Calculated properties

Q: What does optPBE-vdW give for CuAgS2C2O6F6 (R3, rhombohedral)?
A: The volume of the unit cell (hexagonal axes) is 736.5 Å³, the number of formula units Z is 3 and the volume per atom is 13.64 Å³.

Task: estimate the r2SCAN meta-GGA result for CuGa2Te4 (P-42m, tetragonal).
Answer: volume of the unit cell 206.8 Å³ and number of atoms in the cell 7

Task: estimate the rigid-ion Morse (force field) result for ordered Sn0.75Ge0.25O2 (P-4m2, tetragonal).
Answer: volume of the unit cell (12 atoms) 149.9 Å³

Q: What does DFT (PBEsol) give for RuCuAl2 (Fm-3m, cubic)?
A: The volume of the unit cell is 207.8 Å³ and the number of formula units Z is 4.